With r2SCAN with spin–orbit coupling, we obtain for electron transport in CuHfGe (space group No. 139) (remark: The undoped crystal's own electrons and holes change the coefficient by 10 μV/K or more up to 10²¹ per cm³ at 300 K, up to 10²¹ at 600 K and up to 10²¹ at 900 K, and the second set's often at heavier doping and lower temperature too. Those values, of which some even have their sign reversed, hang on the overlap, and on giving electrons and holes the same relaxation time. HSE06 gives these bands no gap) a maximum PF/τ at room temperature of 0.0019 ×10¹⁰ W/(m K² s).